First-principles data

At the r2SCAN meta-GGA level, HfZr$_2$Pt$_4$Sb$_4$ [I-42m] (T/K = 300) shows a lattice thermal conductivity along the a axis of 8.1 W m-1 K-1, a κ$_L$ along b of 8.1 W m-1 K-1 and a c-axis lattice thermal conductivity of 8.1 W m-1 K-1. According to r²SCAN+rVV10 and r²SCAN, Cs$_2$Tb$_6$N$_2$Te$_7$ [C2/m] has a conduction-band Fröhlich electron–phonon coupling constant of 1.61, an electron polaron binding energy of 37 meV, an electron-polaron mass m$_{pol}$ of 0.64 mₑ, a hole Fröhlich parameter α$_h$ of 1.42, an E$_b$ (hole polaron) of 33 meV and a hole effective mass including the polaron correction of 0.47 mₑ. At the r2SCAN meta-GGA level, Gd$_4$Si$_3$S$_{12}$ [R3c] shows a Bader volume averaged over Gd sites of 16.9 Å3, a Bader volume averaged over Si sites of 5.5 Å3 and a Bader volume averaged over S sites of 26.9 Å3. At the r²SCAN+rVV10 level, amorphous Sb$_{42}$As$_{19}$Se$_{39}$ (remark: a learned potential made the glass; this method failed its lab check; its conductivities tend to be low) shows a κ$_{AF}$(300 K) of 0.169 W m-1 K-1 and a thermal diffusivity at 300 K of 0.126 mm²/s. At the r²SCAN+U level, RbVF$_4$·2H$_2$O [C2/c] (remark: without LO-TO splitting) shows a highest-frequency Γ mode without LO–TO splitting of 3322 cm⁻¹. At the r2SCAN meta-GGA level, Ba$_4$Ag$_3$ [R-3m] shows a volume per atom of 38.8 Å³ per atom. According to r2SCAN meta-GGA, the (20-1) Tc$_2$P$_3$ surface [C2/m] (terminated by P over Tc) has an E$_{vac}$ − E$_F$ of 5.54 eV. According to r2SCAN meta-GGA, Ba2AgZn3In4 [P-4m2] has an orbital-resolved DOS at E$_F$ for Ba 5d (eV⁻¹ per Ba atom) of 0.65, an orbital-resolved DOS at E$_F$ for Ag 4d (eV⁻¹ per Ag atom) of 0.068, an orbital-resolved DOS at E$_F$ for Zn 3d (eV⁻¹ per Zn atom) of 0.010, an orbital-resolved DOS at E$_F$ for In 5s (eV⁻¹ per In atom) of 0.056 and an orbital-resolved DOS at E$_F$ for In 5p (eV⁻¹ per In atom) of 0.61.